First-principles data

compound	space group	functional	remark	total moment μ_tot [μB per formula unit]
zirconium silicon telluride	P4/nmm	optB88-vdW	-	0.00
Ni4NdB	P6/mmm	GGA-PBE	4f moments left out	0.00
sodium tetrachloroberyllate	Cmcm	GGA-PBE	-	0.00
Mn2ScSi2	I4/mmm	mBEEF	other calculations of this phase find no net moment	4.44
Y2Mn12As7	P-3	GGA-PBE	another spin order may be lower	28.90
IrBiYO5	P-1	r²SCAN+rVV10	the magnetic order is undecided	0.19
VHfO4	P-421m	mBEEF	another spin order may be lower	1.00
Sn2CoMn	Fm-3m	DFT-LDA	not the ground state	2.38